DFT results

| formula | space group | theory | result |
|---|---|---|---|
| KMnO4 | Pnma | HSE | unit cell volume 403.0 Å³; number of formula units Z 4; volume per atom 16.79 Å³ |
| orthorhombic Pd3Rb2Te4 | Fmmm, no. 69 | HSE | unit cell volume 1180 Å³; number of formula units Z 4 |
| Ti5ReMn2 | I4/mmm | r²SCAN | unit cell volume 249.3 Å³; number of atoms in the cell 16 |
| monoclinic RuNa2O3 | C2/m, no. 12 | MACE-MPA-0 (machine-learned potential) | unit cell volume (Z = 4) 281.7 Å³ |